Compound  Space group  Method  Volume of the unit cell (Z = 6) [Å³]
Mo1 Sn2  P6_222, #180  DFT-r2SCAN  374.8